First-principles data

Cd1 Mg1 O4 Zn2 (space group I-42m), (114) surface by r2SCAN => specific surface energy 1.4 J/m^2
Al1 N1 Pr3 (space group Pm-3m) by r2SCAN+rVV10 => Pr 5d contribution to N(EF) in states per eV per Pr atom 0.55, Al 3p contribution to N(EF) in states per eV per Al atom 0.035, N 2p contribution to N(EF) in states per eV per N atom 0.044
Mg3Ni3MnO8 (space group R-3m) by r2SCAN+U => formation energy -2.1 eV atom⁻¹
YbCo2 (space group I41/amd) by PBEsol (remark: doubtful) => net magnetic moment μ 0.9 μB/atom
Ca1 Hf1 O7 Ti2 (space group P-1), hafnium-site aluminum (AlHf), on the 2i (0.5, 0.76, 0.97) site by r2SCAN with HSE06 band edges => trap level Et − Ev (3+/2+) 1.03 eV, trap depth Ec − Et (3+/2+) 3.60 eV, trap level Et − Ev (2+/+) 1.23 eV, trap depth Ec − Et (2+/+) 3.40 eV, trap level Et − Ev (+/-) 1.35 eV, trap depth Ec − Et (+/-) 3.28 eV
Ca4RhBi (space group C2/c) by r2SCAN => unscreened plasma frequency 1.85 eV, root-mean-square Fermi velocity 3.27 ×10⁵ m/s, ρ0 × λ 49.8 ×10⁻¹⁶ Ω m², lowest plasma frequency ωp 1.43 eV, maximum Drude plasma frequency 2.16 eV, ρλ product along the best axis 37.4 ×10⁻¹⁶ Ω m²
ScPdB (space group Cmcm) by r2SCAN => bulk modulus B 155 GPa
double perovskite NaLa2RuO6, 300 K by r2SCAN => κL along a in a single 100 nm grain 2.1 W/mK, b-axis lattice thermal conductivity of a single 100 nm grain 2.0 W/mK, lattice thermal conductivity κL of an individual 100 nm crystallite along the c axis 2.1 W/mK